{"formula": "KV2O5", "sg": "P21/m", "xc": "PBEsol", "total spin moment [μB per formula unit]": 0.00}
{"formula": "Bi2ZnNiO6", "sg": "P21/c", "xc": "r2SCAN+U", "total magnetic moment [μB per formula unit]": 0.00}
{"formula": "ZnMn2F6", "sg": "Immm", "xc": "r2SCAN+rVV10", "total magnetic moment per formula unit [μB]": 0.00}
{"formula": "Co3Ni2Rh2", "sg": "C2/m", "xc": "r2SCAN", "net magnetic moment [μB per formula unit]": 9.36}